Calculated properties

[HSE06] Ba3CaTi2O8 (P-3m1): calculated direct gap E_g^dir = 5.95 eV, calculated band gap with SOC = 5.93 eV
[r2SCAN] orthorhombic Al2PSb (Pmc21, #26), +1.2% uniaxial strain along [001] (remark: without LO-TO splitting): highest Γ-point phonon frequency = 412 cm⁻¹